When KAlSeS (P1, #1) is calculated with DFT-PBEsol, the hole effective mass (harmonic mean over directions) is 1.350 m0 and the ΔE relative to the C2 configuration is -1.688 meV per atom. We ran DSH on C₂N₄O₄S₃ (C2/c, #15) (at a pressure of 4.5 GPa) and found that its calculated minimum vertical band gap is 3.280 eV. We ran DFT-PBEsol on ruthenium(IV) oxide (P4₂/mnm, #136) and found that its density of states N(E) averaged over approximately E_F ± 0.2 eV is 0.582 states/eV per atom. When a Mg-on-Pt substitution (Mg_Pt) in Cu3Au-type VPt₃ (4.17% Mg substitution) is calculated with DFT-HSE06 (remark: doubtful: the k-mesh, or the interpolation on it, may be too coarse), the total spin magnetic moment of the cell is 12.86 μ_B. We ran DFT-r2SCAN on intermetallic FePt₆Zn (P4/mmm, #123) and found that its worst-axis ρ_0λ is 8.87 ×10⁻¹⁶ Ω m² and its transport spin polarization is 32 %. When the (001) surface of Sr3Pt2O6 (C2/c) (ending in O over SrPt) is calculated with DFT-r2SCAN, the work function φ is 3.72 eV. We ran OFR2 on Sc2PtGa3 (P3m1) and found that its V/N is 17.6 Å³ per atom. We ran DFT (LDA) on the chromium manganese gold nitride CrMn₂AuN (P4/mmm, #123) (remark: doubtful) and found that its density of states N(E) averaged over approximately E_F ± 0.2 eV is 1.117 states/eV per atom, its spin polarization near E_F is -12.52 % and its largest on-site spin moment is 2.370 μ_B.